First-principles data

Task: estimate the r2SCAN+rVV10 result for bilayer HfTe3.
Answer: out-of-plane interlayer force constant per unit area 54.7 GPa/nm, shear stiffness 14.3 GPa/nm and vertical distance between the layers' facing surface atoms 3.342 Å

Q: What does r2SCAN+rVV10 give for the CaHCl bilayer (remark: this method failed a lab check: normal stiffness)?
A: The out-of-plane interlayer force constant per unit area is 66.2 GPa/nm.